First-principles data

We ran BEEF-vdW on TiPdPtIn (space group F-43m) and found that its cell volume (Z = 4) is 274.3 Å³.

When tetragonal Pb₂RuSnO₆ (space group I4/m) is calculated with MACE-MPA-0 (machine-learned potential), the unit cell volume (Z = 2) is 266.9 Å³.